Computed values

With DFT (r2SCAN), we obtain for sodium bismuth tetrafluoride (NaBiF4) [#88] a density of 5.99 g/cc, an E_compound − E_competing phases of 14 meV/atom and a cohesive energy of 3.89 eV per atom. Calculations on CuTaS3 [#62] with DFT (r2SCAN) yield a density of 5.31 g/cc, an E_compound − E_competing phases of 40 meV/atom and a cohesive energy of 5.02 eV per atom.